Computed values

compound, space group, theory, result
wurtzite Si0.5Ge0.5, -, GFN1-xTB (tight binding), cell volume V (4 atoms) 92.65 Å³; volume per atom 23.16 Å³
TiV2C2, Immm, PET-MAD-S 1.6 (machine-learned potential), cell volume V (10 atoms) 110.6 Å³; volume per atom 11.06 Å³
rhombohedral NaNi2IO6, "R-3, rhombohedral", r2SCAN+U, "unit cell volume (hexagonal axes, Z = 3) 387.6 Å³"
Mg2CdO3, Cmc21, HSE06 hybrid DFT, cell volume 314.2 Å³; number of formula units Z 4; volume per atom 13.09 Å³
CdHgS2, P4/mmm, MACE-MPA-0 (machine-learned potential), unit-cell volume 85.97 Å³; number of formula units Z 1
Ba2PuO2(AsO4)2, C2/m, r2SCAN+U, cell volume (Z = 2) 500.1 Å³
monoclinic ordered V3Sb0.2P12.8, "C2, monoclinic", r2SCAN meta-GGA, volume of the unit cell (160 atoms) 2686 Å³
cubic cesium hexachlorotitanate (Cs2TiCl6), "Fm-3m, cubic", HSEsol, cell volume V (Z = 4) 1075 Å³
monoclinic Bi23MoSbAs7Te24, "Cm, monoclinic", r2SCAN+rVV10, volume of the conventional unit cell (112 atoms) 3770 Å³
hexagonal Ag4CuAl5, "P-6m2, hexagonal", PET-OMat-S (machine-learned potential), volume of the unit cell 161.8 Å³; number of formula units Z 1; volume per atom 16.18 Å³
YZr11, P6/mmm, r2SCAN meta-GGA, unit cell volume 288.8 Å³; number of formula units Z 1
cubic Ti6ZnGe, "Fm-3m, cubic", r2SCAN meta-GGA, conventional cell volume 511.0 Å³; number of atoms in the cell 32
monoclinic Tl2Hg3Se3S, "Cc, monoclinic", HSE06+D3, volume of the conventional unit cell (36 atoms) 936.7 Å³
CaTaMoO6, P21, r2SCAN+U, unit-cell volume (18 atoms) 231.3 Å³
ThCr2Si2-type BaNi2As2, -, r2SCAN meta-GGA, cell volume 201.0 Å³; number of atoms in the cell 10
PbAl2HfSe6, R-3, MACE-MPA-0+D3(BJ) (machine-learned potential), "unit cell volume (hexagonal axes, Z = 3) 786.8 Å³; volume per atom 26.23 Å³"